Simulation summary

SmZn3 (Pnma, #62) was studied in r2SCAN, where its bulk modulus K equals 75 GPa.

ScPdCu3Ni (R3m, #160) was studied in PBEsol, where its bulk modulus K equals 162 GPa.

YSc5Ag4 (P4/mmm, #123) was studied in r2SCAN, where its bulk modulus K equals 73 GPa.

FeRh6Al5 (Cmmm) was studied in r2SCAN, where its bulk modulus K equals 215 GPa.

Within r2SCAN, AgBi2NbO6 (P21/c, #14) is found to have a bulk modulus K of 76 GPa.

Ba4LaIr3O12 (C2/m) was studied in r2SCAN, where its bulk modulus K equals 112 GPa.

Co3Mn3Nb2O16 (P1, #1) was studied in r²SCAN+U, where its bulk modulus K equals 138 GPa.

BaScTe2F (P4/mmm) was studied in WC, where its bulk modulus K equals 56 GPa.

Within r2SCAN, Mn4ZnGa3 (P4/mmm, #123) is found to have a bulk modulus K of 93 GPa.

Within r2SCAN, Sr2YTaO6 (P21/c) is found to have a bulk modulus K of 150 GPa.

Within r²SCAN+rVV10, PbSn9O20 (P2/m, #10) is found to have a bulk modulus K of 206 GPa.

Within r2SCAN, Ta2Al4C5 (R-3m, #166) is found to have a bulk modulus K of 223 GPa.

Within PBE0, wurtzite AlN (P63mc, #186) is found to have a bulk modulus K of 213 GPa. Measurements on AlN (P63mc) find a bulk modulus of 210 GPa (wurtzite, 300 K).

Pd7Cu2 (C2/m) was studied in EAM (force field), where its bulk modulus K equals 180 GPa.

Sr3Zr2O7 (I4/mmm, #139) was studied in r2SCAN, where its bulk modulus K equals 140 GPa.

LiAgV2O4F4 (P2/c, #13) was studied in r2SCAN, where its bulk modulus K equals 65 GPa.